Computed values

r²SCAN+rVV10 run on Bi2Sn6Se9 (Cmcm, #63), 119Sn Mössbauer effect finished: mean isomer shift δ with respect to CaSnO3 or SnO2 = 3.67 mm/s